Computed values

According to r2SCAN, ZnPdO3 (R-3) has a vibrational entropy at 50 K of 5.0 J/(mol K), a vibrational entropy at 100 K of 21.0 J/(mol K), a vibrational entropy at 200 K of 58.0 J/(mol K), a vibrational entropy at 298 K of 91.5 J/(mol K), a vibrational entropy at 600 K of 166.0 J/(mol K) and a vibrational entropy at 1000 K of 226.5 J/(mol K).

According to r2SCAN, monoclinic Ag7Se2Te2 (#8) has a formation energy relative to the convex hull of 38 meV atom⁻¹, an atomisation energy per atom of 2.77 eV atom⁻¹, a density of states at the Fermi energy of 0.44 per eV per atom, a Sommerfeld parameter γ from the bare DOS at E_F of 11.4 mJ/(mol K²), a mass density of 7.31 g/cm³ and a heat of formation with spin-orbit effects included of -0.073 eV atom⁻¹.

At the r2SCAN level, tetragonal AgAl2Zr2 (#127) shows a formation energy relative to the convex hull of 43 meV atom⁻¹, an atomisation energy per atom of 4.69 eV atom⁻¹, a density of states at the Fermi energy of 0.33 per eV per atom, a Sommerfeld parameter γ from the bare DOS at E_F of 3.95 mJ/(mol K²) and a mass density of 5.99 g/cm³.

According to r²SCAN+U, triclinic Br8Cu2RbU (#2) has a formation energy relative to the convex hull of 78 meV atom⁻¹, a density of states at the Fermi energy of 0.29 per eV per atom, a Sommerfeld parameter γ from the bare DOS at E_F of 8.3 mJ/(mol K²), a mass density of 4.31 g/cm³ and a N(E_F) with SOC of 0.29 per eV per atom.